CePrSbO₂ (space group #107); DFT (r2SCAN) (remark: 4f levels left out); N(EF) with SOC 0.52 per eV per atom
LiYMg2S4 (space group P2/m); DFT (r2SCAN); energy above the ground-state hull 26 meV atom⁻¹; cohesion energy 4.49 eV atom⁻¹; ρ 2.99 g/cc
P-43n Ag3PO4(110) on F-43m BAs(110); r2SCAN+rVV10; W_sep 1.45 J/m2; shortest interfacial contact distance 1.43 Å; interface dipole potential step ΔV -0.64 eV
intermetallic Hf₂RhCu₃Al₂ (space group #156); DFT (r2SCAN); density of states within about 0.2 eV of the Fermi energy 0.459 states/eV per atom
Rb₂NpO₂Br₄ (space group #12); r2SCAN+rVV10; E_f -2.14 eV atom⁻¹
Zr₂TiGeO₈ (space group #21); G0W0+BSE; binding energy Eb of the lowest-energy direct exciton 0.947 eV; first bright exciton energy EX 4.236 eV; BSE refractive index at 589 nm 2.187
zirconium gallium phosphide Zr₃GaP (space group #63); DFT (r2SCAN); bare Drude plasma energy 2.90 eV; minimum unscreened plasma energy over polarizations 2.02 eV; lowest plasmon frequency 17.26 eV; solar absorptance αs (opaque) 47 %; T_lum (film thickness 10 nm) 30 %; width of the photon-energy range with hyperbolic dispersion 0.00 eV
wurtzite-stannite Cu2CdGeS4 (space group Pmn21); DFT (r2SCAN); electric field gradient Vzz at Ge 0.38 ×10²¹ V/m²; EFG asymmetry parameter η at the Ge site 0.81; magnitude of the Ge quadrupole coupling constant 1.79 MHz; frequency of the uppermost Ge NQR line 0.282 MHz
mercury cadmium sulfide Hg₃CdS₄ (space group #121); r2SCAN + spin-orbit coupling (remark: The undoped crystal's own electrons and holes change the coefficient by 10 μV/K or more up to 10¹⁸ per cm³ at 300 K, up to 10¹⁹ at 600 K and up to 10²⁰ at 900 K, and the second set's often at heavier doping and lower temperature too. Those values, of which some even have their sign reversed, hang on the gap, and on giving electrons and holes the same relaxation time. r2SCAN usually makes a gap too narrow. HSE06 gives these bands a gap of 0.82 eV); Seebeck coefficient S (undoped, DOS scattering, 300 K) -250 uV/K; Seebeck coefficient S (undoped, DOS scattering, 600 K) -110 uV/K; Seebeck coefficient S (undoped, DOS scattering, 900 K) -75 uV/K
intermetallic Ag₆AuGa (space group #123); DFT (r2SCAN); NN Ag–Ga separation 2.86 Å; nearest-neighbour spacing d(Ag–Ag) 2.88 Å; NN Ag–Au separation 2.90 Å
NbWAl6 (space group C2/m); rev-vdW-DF2; calculated electronic band gap 0.00 eV
intermetallic LaScGa₂ (space group #38); DFT (r2SCAN); volume per atom 24.5 Å³ per atom
intermetallic Y₂PdNiAl₄ (space group #38); DFT (PBEsol); lowest optical phonon frequency at Γ (imaginary shown as negative) 116.4 cm⁻¹; electron-phonon interaction constant lambda 0.301; electron mean free path (EMFP) at 300 K 7.274 nm
Sc2Hf2Sn2N (space group I4/mmm); DFT (r2SCAN); occupation n_3d per Sc atom 1.8; occupied Sc 3d band centre relative to EF -1.90 eV; occupation n_5d per Hf atom 2.9; occupied Hf 5d band centre relative to EF -2.83 eV; occupation n_5s per Sn atom 1.4; occupied Sn 5s band centre relative to EF -7.95 eV
CuNb2O6 (space group P-1), (100) surface, 14.6 Å film; DFT (PBEsol) (remark: not the ground state); surface EA 5.58 eV
ε-iron oxyhydroxide; r2SCAN+U; max. AM spin splitting 0.42 eV; mean altermagnetic band splitting 0.085 eV; stabilization energy of the best altermagnetic state over the best non-altermagnetic state 37.7 meV per magnetic atom